Calculated properties

According to DFT-r2SCAN, hexagonal NaReN2 (P63/mmc, #194) has a theoretical density of 9.43 g/cc, a signed distance to the hull of all other phases (positive above) of 6 meV atom⁻¹ and a crystal binding energy relative to isolated atoms of 5.00 eV per atom. At the r²SCAN+rVV10 level, amorphous Ta86Bi14 oxide (remark: a learned potential made the glass) shows a density (d) of 7.813 g/cc, an E of 86.762 GPa, a mean cation coordination number of 5.706, a mean nearest-neighbour bond distance of 2.015 Å and a formation energy per atom (E_form) of -2.874 eV per atom. At the DFT-r2SCAN level, amorphous Zr0.63Pd0.37 (remark: a learned potential made the glass) shows a density (d) of 8.040 g/cc, an average number of nearest neighbors per atom of 12.327, a mean nearest-neighbour bond distance of 3.059 Å and a formation energy per atom (E_form) of -0.421 eV per atom. At the r²SCAN+rVV10 level, orthorhombic ThRh2As (Pnma, #62) shows a theoretical density of 11.64 g/cc, a crystal binding energy relative to isolated atoms of 6.27 eV per atom and a DOS at E_F of 0.53 per eV per atom. At the r²SCAN+rVV10 level, amorphous hafnium lutetium oxynitride (Lu/(Hf+Lu) = 0.13, N/(N+O) = 0.31) (remark: a learned potential made the glass) shows a mass per unit volume of 9.84 g/cc. At the r²SCAN+rVV10 level, amorphous InGaZnOx (In:Ga:Zn = 63:20:17) (remark: a learned potential made the glass) shows a density (d) of 6.405 g/cc, an E of 105 GPa, a mean cation coordination number of 5.15, a mean nearest-neighbour bond distance of 2.087 Å and a formation energy per atom (E_form) of -1.78 eV per atom. At the r²SCAN+rVV10 level, amorphous Te0.79Si0.21 (remark: a learned potential made the glass) shows a mass per unit volume of 4.90 g/cc. According to DFT-r2SCAN, orthorhombic V3Si2O8 (Cmce, #64) has a theoretical density of 4.30 g/cc, a signed distance to the hull of all other phases (positive above) of 15 meV atom⁻¹ and a crystal binding energy relative to isolated atoms of 6.30 eV per atom. According to DFT-r2SCAN, MnAl3 (Cmcm) has a theoretical density of 3.71 g/cc, a signed distance to the hull of all other phases (positive above) of 97 meV atom⁻¹, a crystal binding energy relative to isolated atoms of 3.63 eV per atom and a DOS at E_F of 0.38 per eV per atom. In the lab, MnAl3 (phase not stated) shows a density of 3.896 g/cm³ (X-ray). According to DFT-r2SCAN, amorphous Co0.72B0.28 (remark: a learned potential made the glass) has a mass per unit volume of 8.16 g/cc. According to DFT-r2SCAN, alpha-quartz GeO2 has a theoretical density of 4.26 g/cc and a crystal binding energy relative to isolated atoms of 4.95 eV per atom. Experimentally, it has a density of 4.228 g/cm³ (α-quartz type, 298 K) and a cohesive energy of 4.9094 eV per atom (hexagonal, 0 K). At the r²SCAN+rVV10 level, amorphous Sb0.38Se0.38Ge0.24 (remark: a learned potential made the glass) shows a mass per unit volume of 5.32 g/cc. At the DFT-r2SCAN level, orthorhombic Yb3Pd4Ge4 (Immm, #71) shows a theoretical density of 10.1 g/cc. According to DFT-r2SCAN, rhombohedral Ga6Al2N5Sb3 (R3m, #160) has a theoretical density of 5.513 g/cc, an average nearest-neighbor distance ⟨d_NN⟩ of 2.073 Å, a unit-cell parameter a of 3.165 Å, a unit-cell edge length c of 94.54 Å and an average nearest-neighbor distance at the 4-coordinate N site of 1.946 Å. At the r²SCAN+rVV10 level, amorphous S0.35Sb0.33Ge0.32 (remark: a learned potential made the glass) shows a mass per unit volume of 4.58 g/cc. At the DFT-r2SCAN level, rock salt GaN shows a theoretical density of 7.42 g/cc, a signed distance to the hull of all other phases (positive above) of 475 meV atom⁻¹ and a crystal binding energy relative to isolated atoms of 3.99 eV per atom. In experiments on GaN (wurtzite, P63mc), the density is 6.15 g/cm³ and the cohesive energy is 4.53 eV per atom. At the r²SCAN+rVV10 level, hexagonal ordered NiW0.5Mo0.5Se2Cl2 (P-6m2, #187) shows a theoretical density of 5.87 g/cc, a signed distance to the hull of all other phases (positive above) of 13 meV atom⁻¹ and a crystal binding energy relative to isolated atoms of 4.25 eV per atom. At the r²SCAN+rVV10 level, monoclinic Y2VTe5 (C2/m, #12) shows a theoretical density of 5.69 g/cc, a signed distance to the hull of all other phases (positive above) of 81 meV atom⁻¹ and a crystal binding energy relative to isolated atoms of 4.44 eV per atom. According to DFT-r2SCAN, Ruddlesden–Popper Gd2Ti2O5S2 has a theoretical density of 5.54 g/cc, a signed distance to the hull of all other phases (positive above) of -42 meV atom⁻¹ and a crystal binding energy relative to isolated atoms of 6.58 eV per atom. At the DFT-r2SCAN level, orthorhombic Ba3Mg4Si4 (Immm, #71) shows a theoretical density of 3.61 g/cc, a signed distance to the hull of all other phases (positive above) of 61 meV atom⁻¹, a crystal binding energy relative to isolated atoms of 3.26 eV per atom and a DOS at E_F of 0.07 per eV per atom. According to DFT-r2SCAN, tetragonal LaPt2Ga2 (P4/nmm, #129) (remark: elastically unstable) has a theoretical density of 11.4 g/cc. At the HSEsol level, triclinic Ag8CdIn7Te8S7At (P1, #1) shows a theoretical density of 5.81 g/cc and a signed distance to the hull of all other phases (positive above) of 55 meV atom⁻¹. At the DFT-r2SCAN level, Mn3Si (Fm-3m) (no spin) shows a theoretical density of 7.61 g/cc, a crystal binding energy relative to isolated atoms of 3.51 eV per atom and a DOS at E_F of 1.235 per eV per atom. Experiment gives Mn3Si (cubic, Fm-3m) a density of 6.6 g/cm³. According to DFT-r2SCAN, tetragonal CaSiN2 (I-42d, #122) has a theoretical density of 3.332 g/cc, an average nearest-neighbor distance ⟨d_NN⟩ of 1.920 Å, a unit-cell parameter a of 5.230 Å, a unit-cell edge length c of 7.009 Å and an average nearest-neighbor distance at the 4-coordinate Ca site of 2.428 Å. According to DFT-r2SCAN, rhombohedral SnPTe3 (R-3, #148) has a theoretical density of 5.00 g/cc, a signed distance to the hull of all other phases (positive above) of 72 meV atom⁻¹ and a crystal binding energy relative to isolated atoms of 2.73 eV per atom. When SnPTe3 (phase not stated) is measured, the density is 6.18 g/cm³. According to DFT-r2SCAN, monoclinic IrAlO4 (P21/c, #14) has a theoretical density of 7.984 g/cc, an average nearest-neighbor distance ⟨d_NN⟩ of 1.895 Å, a unit-cell parameter a of 5.333 Å, a unit-cell parameter b of 4.457 Å, a unit-cell edge length c of 5.353 Å and an angle β between the conventional lattice vectors a and c of 112.2 °. According to r²SCAN+rVV10, triclinic Li2C2O4·6H2O (P-1, #2) has a theoretical density of 1.68 g/cc and a crystal binding energy relative to isolated atoms of 4.15 eV per atom. At the DFT-r2SCAN level, Cs2GeCl2Br2 (I4/mmm) shows a theoretical density of 3.725 g/cc, an average nearest-neighbor distance ⟨d_NN⟩ of 2.981 Å, a unit-cell parameter a of 5.327 Å, a unit-cell edge length c of 17.88 Å and an average nearest-neighbor distance at the 6-coordinate Ge site of 2.714 Å. At the DFT-r2SCAN level, tetragonal BaAgCuTiSe4 (I-4, #82) shows a theoretical density of 5.35 g/cc, a signed distance to the hull of all other phases (positive above) of 72 meV atom⁻¹ and a crystal binding energy relative to isolated atoms of 4.05 eV per atom. According to r²SCAN+rVV10, amorphous In0.82Zn0.12Si0.06O1.47 (remark: a learned potential made the glass) has a density (d) of 6.503 g/cc, an E of 102.679 GPa, a mean cation coordination number of 5.388, a mean nearest-neighbour bond distance of 2.120 Å and a formation energy per atom (E_form) of -1.852 eV per atom. At the r²SCAN+rVV10 level, amorphous Ge0.39Te0.32Se0.29 (remark: a learned potential made the glass) shows a density (d) of 4.918 g/cc, an E of 22.317 GPa, an average number of nearest neighbors per atom of 2.757, a mean nearest-neighbour bond distance of 2.534 Å and a formation energy per atom (E_form) of -0.058 eV per atom. According to r²SCAN+rVV10, W4Mo3Te6S8 (P-6) has a theoretical density of 7.18 g/cc, a signed distance to the hull of all other phases (positive above) of 24 meV atom⁻¹ and a crystal binding energy relative to isolated atoms of 4.98 eV per atom.